Simulation summary

r2SCAN+U run on RbSr2CoO4 in No. 63 finished: energy above the convex hull = 21 meV per atom, crystal density = 4.56 g/cm³